Computed values

Task: estimate the r²SCAN+U result for Na6Mn2AlO3F7 (P3m1, no. 156).
Answer: mean atomic volume 12.2 Å^3/atom

Task: estimate the r²SCAN+rVV10 result for Na2MnGeSe4 (I-4, no. 82).
Answer: mean atomic volume 26.2 Å^3/atom